DFT results

[r²SCAN] lithium strontium nitride LiSrN [P42/mmc], (100) slab, terminated by half a plane of Sr2N over Li2N, from the bulk band edges: valence band maximum below the vacuum level = 1.85 eV
[r²SCAN] Egyptian blue (CaCuSi4O10), (102) slab, terminated by O over O and Cu, from the bulk band edges: valence band maximum below the vacuum level = 6.52 eV
[HSE06] (112)-oriented scheelite LuNbO4 surface [I41/a], terminated by O over 2 O, from the bulk band edges: valence band maximum below the vacuum level = 8.56 eV
[HSE06] (110)-oriented Ba1 F4 O1 Ti1 surface [Pbcm], terminated by F over Ba, from the bulk band edges: valence band maximum below the vacuum level = 7.98 eV